Simulation summary

1. AlBa3N3 (space group P63/m, hexagonal), for T = 600 K: r²SCAN κph 1.3 W/(m·K), isotopically pure lattice thermal conductivity 1.3 W/(m·K), lattice thermal conductivity at a crystallite size of 100 nm 1.1 W/(m·K), thermal diffusivity due to phonons 0.78 mm²/s, constant-volume heat capacity 1.70 MJ/(m³ K), heat-capacity-weighted anharmonic phonon linewidth as a percentage of frequency 7.7
2. benitoite (BaO9Si3Ti), for T = 300 K: r²SCAN κph 3.1 W/(m·K), isotopically pure lattice thermal conductivity 3.1 W/(m·K), lattice thermal conductivity at a crystallite size of 100 nm 2.6 W/(m·K), thermal diffusivity due to phonons 1.5 mm²/s, constant-volume heat capacity 2.03 MJ/(m³ K), heat-capacity-weighted anharmonic phonon linewidth as a percentage of frequency 2.0
3. forsterite (magnesium orthosilicate), for T = 300 K: r²SCAN κph 11 W/(m·K), isotopically pure lattice thermal conductivity 11 W/(m·K), lattice thermal conductivity at a crystallite size of 100 nm 7.6 W/(m·K), thermal diffusivity due to phonons 4.1 mm²/s, constant-volume heat capacity 2.69 MJ/(m³ K), heat-capacity-weighted anharmonic phonon linewidth as a percentage of frequency 1.2 [experiment: thermal conductivity = 5.1 W/(m K) (forsterite, average value)]
4. AlGa2InO6 (space group C2/c, monoclinic), for T = 600 K: r²SCAN κph 6.1 W/(m·K), isotopically pure lattice thermal conductivity 6.1 W/(m·K), lattice thermal conductivity at a crystallite size of 100 nm 4.0 W/(m·K), thermal diffusivity due to phonons 1.8 mm²/s, constant-volume heat capacity 3.43 MJ/(m³ K), heat-capacity-weighted anharmonic phonon linewidth as a percentage of frequency 2.7